DFT results

[r2SCAN with spin–orbit coupling] tetragonal BaF₁₂P₂ (P4̄m2, tetragonal), hole-type charge carriers (remark: The holes are so heavy that they may hop rather than move in bands, which the calculation assumes): maximum power factor per unit relaxation time (PF/τ) at room temperature = 8.9 ×10¹⁰ W/(m K² s), maximum power factor per unit relaxation time (PF/τ) at 600 K = 6.9 ×10¹⁰ W/(m K² s), maximum power factor per unit relaxation time (PF/τ) at 900 K = 5.4 ×10¹⁰ W/(m K² s)
[SOGGA] tetragonal BaGa₂InZn (I4̄m2, tetragonal): cell volume per atom = 22.6 Å^3/atom
[r2SCAN+rVV10] monoclinic Cl₄CsPu (P2₁/c, monoclinic): calculated minimum vertical gap between the valence and conduction bands = 0.92 eV, calculated Eg^SOC = 0.72 eV
[G0W0+BSE] orthorhombic CFN (Pmmn, orthorhombic): binding energy of the first direct exciton = 3.777 eV, E_opt (first bright exciton) = 7.059 eV, n_BSE(589 nm) = 1.384